Calculated properties

We ran r2SCAN+rVV10 on As2Cd3MgSe4Y2 in Pm, monoclinic and found that its unit cell volume is 325.1 Å³ and its number of formula units Z is 1. When MgCdTe2 in Pmn21 is calculated with DFT (PBEsol), the volume of the unit cell is 270.2 Å³, the number of formula units Z is 2 and the volume per atom is 33.77 Å³. We ran B1WC on HHfN in F-43m, cubic and found that its volume of the conventional unit cell (Z = 4) is 118.2 Å³. We ran r2SCAN meta-GGA on wurtzite indium nitride in P63mc, hexagonal and found that its unit cell volume is 62.36 Å³, its number of atoms in the cell is 4 and its volume per atom is 15.59 Å³.